DFT results

When the Ba8 Bi2 O11(100) surface [P2_1/c] is calculated with RPBE (remark: relaxed again to a volume 9% larger than its try's), the RPBE adsorption energy of H2O is -0.63 eV.